Sr3P14 (P21/c) was studied in r2SCAN shifted to the HSE06 gap, where its refractive index for 589 nm light polarised parallel to the b-axis equals 3.08, its refractive index at 6° from [001] at a wavelength of 589 nm equals 3.08 and its index of refraction at 589 nm approximately perpendicular to the bc-plane equals 3.24. Within r2SCAN+rVV10 shifted to the HSE06 gap, Dy(IO3)3·2H2O (P-1) is found to have a n(589 nm) at 13° from the b axis of 1.94, an index of refraction at 589 nm along a principal axis tilted 41° from a of 1.97 and a refractive index at 9° from [001] at a wavelength of 589 nm of 2.01. Within r2SCAN+U shifted to the HSE06 gap, FeMnSi2O6 (C2/c) is found to have an index of refraction at 589 nm along a principal axis tilted 14° from a of 1.74, a refractive index for 589 nm light polarised parallel to the b-axis of 1.75 and a refractive index at 33° from [001] at a wavelength of 589 nm of 1.78. Within r2SCAN shifted to the HSE06 gap + spin-orbit coupling, Y2Rb2Te3Se (P3m1) is found to have a refractive index perpendicular to the c axis at 589 nm of 2.78 and a refractive index at 589 nm for light polarized along c of 2.54. EuKBr3 (R-3) was studied in r2SCAN+rVV10 shifted to the HSE06 gap, where its refractive index perpendicular to the c axis at 589 nm equals 1.69 and its refractive index at 589 nm for light polarized along c equals 1.67. Within r2SCAN+rVV10 shifted to the HSE06 gap, Ga2KRbCl8 (R-3) is found to have a refractive index perpendicular to the c axis at 589 nm of 1.67 and a refractive index at 589 nm for light polarized along c of 1.66. Within r2SCAN+rVV10 shifted to the HSE06 gap, NiEr6I10 (P-1) is found to have a refractive index at 49° from [001] at a wavelength of 589 nm of 1.88, a refractive index at 589 nm in another direction 49° from the c axis of 1.92 and an index of refraction at 589 nm along a principal axis tilted 39° from a of 2.13. LaCmCl6 (P-6) was studied in r2SCAN+rVV10 shifted to the HSE06 gap, where its refractive index perpendicular to the c axis at 589 nm equals 1.91 and its refractive index at 589 nm for light polarized along c equals 1.95. PtCaTeO6 (P312) was studied in r2SCAN shifted to the HSE06 gap, where its refractive index perpendicular to the c axis at 589 nm equals 2.16 and its refractive index at 589 nm for light polarized along c equals 1.95. ThCeBa2N4 (P2/m) was studied in r2SCAN shifted to the HSE06 gap, where its RI at 589 nm (close to the ab-plane normal) equals 2.82, its refractive index for 589 nm light polarised parallel to the b-axis equals 3.05 and its index of refraction at 589 nm along a principal axis tilted 8° from a equals 3.06. Ca2RuF8 (C2/m) was studied in r2SCAN shifted to the HSE06 gap, where its refractive index for 589 nm light polarised parallel to the b-axis equals 1.55, its refractive index at 40° from [001] at a wavelength of 589 nm equals 1.58 and its index of refraction at 589 nm along a principal axis tilted 21° from a equals 1.63. Within PBEsol, Mn2TaHf (P4/mmm) (remark: doubtful: two programs disagree under PBEsol) is found to have a refractive index n (λ = 589 nm) of 4.421, an extinction coefficient at 589 nm of 3.798 and an extinction coefficient at 193 nm of 2.997. Within r2SCAN shifted to the HSE06 gap, BeMgO2 (Pna21) is found to have a n (E ∥ a, λ = 589 nm) of 1.67, a refractive index for 589 nm light polarised parallel to the b-axis of 1.67 and a refractive index at 589 nm for light polarized along c of 1.68. La3Cr2AmV2O12 (P2) was studied in r2SCAN+U shifted to the HSE06 gap, where its refractive index at 20° from [001] at a wavelength of 589 nm equals 2.12, its refractive index for 589 nm light polarised parallel to the b-axis equals 2.55 and its index of refraction at 589 nm along a principal axis tilted 20° from a equals 2.75. SnCsIF2 (Pm) was studied in r2SCAN+rVV10 shifted to the HSE06 gap, where its index of refraction at 589 nm approximately perpendicular to the bc-plane equals 1.76, its refractive index for 589 nm light polarised parallel to the b-axis equals 1.79 and its refractive index at 8° from [001] at a wavelength of 589 nm equals 2.24. BiNd2Rb3Se6 (C2/m) was studied in r2SCAN+rVV10 shifted to the HSE06 gap, where its refractive index at 589 nm normal to the ab plane equals 2.49, its refractive index for 589 nm light polarised parallel to the b-axis equals 2.73 and its n (E ∥ a, λ = 589 nm) equals 2.73. YAg2LiBr6 (R-3) was studied in r2SCAN+rVV10 shifted to the HSE06 gap, where its refractive index perpendicular to the c axis at 589 nm equals 2.03 and its refractive index at 589 nm for light polarized along c equals 2.00. Within r2SCAN+U shifted to the HSE06 gap, trirutile MoCr2O6 is found to have a refractive index perpendicular to the c axis at 589 nm of 2.92 and a refractive index at 589 nm for light polarized along c of 3.03. Zn3AsP (P21/m) was studied in r2SCAN shifted to the HSE06 gap, where its refractive index at 16° from [001] at a wavelength of 589 nm equals 3.73, its index of refraction at 589 nm along a principal axis tilted 18° from a equals 4.11 and its refractive index for 589 nm light polarised parallel to the b-axis equals 4.54. schafarzikite-type MnSb2O4 was studied in r2SCAN+U shifted to the HSE06 gap, where its refractive index perpendicular to the c axis at 589 nm equals 2.13 and its refractive index at 589 nm for light polarized along c equals 2.18. MnGa2MoO8 (Cmmm) was studied in r2SCAN+U shifted to the HSE06 gap, where its n (E ∥ a, λ = 589 nm) equals 2.78, its refractive index for 589 nm light polarised parallel to the b-axis equals 2.45 and its refractive index at 589 nm for light polarized along c equals 2.81. Zr2BeCaN4 (Cmcm) was studied in r2SCAN shifted to the HSE06 gap, where its n (E ∥ a, λ = 589 nm) equals 3.34, its refractive index for 589 nm light polarised parallel to the b-axis equals 2.97 and its refractive index at 589 nm for light polarized along c equals 2.87. C17H14Cu2I2NP (P-1) was studied in r2SCAN+rVV10 shifted to the HSE06 gap, where its refractive index at 42° from [001] at a wavelength of 589 nm equals 1.96, its n(589 nm) at 23° from the b axis equals 2.04 and its index of refraction at 589 nm along a principal axis tilted 47° from a equals 2.06. C6H14Cl2MnN2O4 (P21) was studied in r2SCAN+rVV10 shifted to the HSE06 gap, where its index of refraction at 589 nm along a principal axis tilted 40° from a equals 1.60, its refractive index for 589 nm light polarised parallel to the b-axis equals 1.60 and its refractive index at 30° from [001] at a wavelength of 589 nm equals 1.64. Within r2SCAN+rVV10 shifted to the HSE06 gap, C5H7NO (P21/c) is found to have a refractive index at 23° from [001] at a wavelength of 589 nm of 1.54, a refractive index for 589 nm light polarised parallel to the b-axis of 1.92 and an index of refraction at 589 nm along a principal axis tilted 35° from a of 1.92. Within r2SCAN shifted to the HSE06 gap + spin-orbit coupling, RbPbIBr2 (P4/mbm) is found to have a refractive index perpendicular to the c axis at 589 nm of 2.27 and a refractive index at 589 nm for light polarized along c of 3.01. Cu3Mg3(AsO4)4 (P21/c) was studied in r2SCAN shifted to the HSE06 gap, where its index of refraction at 589 nm along a principal axis tilted 10° from a equals 1.74, its refractive index for 589 nm light polarised parallel to the b-axis equals 1.80 and its refractive index at 12° from [001] at a wavelength of 589 nm equals 1.85. Within r2SCAN+U shifted to the HSE06 gap, Ba2YCoO5 (P21) is found to have a refractive index for 589 nm light polarised parallel to the b-axis of 2.01, a refractive index at 6° from [001] at a wavelength of 589 nm of 2.01 and an index of refraction at 589 nm approximately perpendicular to the bc-plane of 2.07. Within r2SCAN+rVV10 shifted to the HSE06 gap, Ga2TlKCl8 (R-3) is found to have a refractive index perpendicular to the c axis at 589 nm of 1.75 and a refractive index at 589 nm for light polarized along c of 1.76. GeSb4Se7 (P-3m1) was studied in r2SCAN+rVV10 shifted to the HSE06 gap, where its refractive index perpendicular to the c axis at 589 nm equals 6.12 and its refractive index at 589 nm for light polarized along c equals 6.40. Within r2SCAN+rVV10 shifted to the HSE06 gap, MnONH (R3m) is found to have a refractive index perpendicular to the c axis at 589 nm of 2.74 and a refractive index at 589 nm for light polarized along c of 2.32. C6H8Cl4N4Pd (P21/c) was studied in r2SCAN+rVV10 shifted to the HSE06 gap, where its refractive index at 31° from [001] at a wavelength of 589 nm equals 1.64, its refractive index for 589 nm light polarised parallel to the b-axis equals 1.96 and its index of refraction at 589 nm along a principal axis tilted 52° from a equals 2.07.